Formula; Space group; System; Theory; Seebeck coefficient with 10²⁰ electrons per cm³ at 300 K from the bands alone [μV/K]; Seebeck coefficient with 10²⁰ holes per cm³ at 300 K from the bands alone [μV/K]
cubic NdNiSb; #216; temperature: 300, doping: 20; a constant relaxation time in r2SCAN with spin-orbit coupling; -227; 128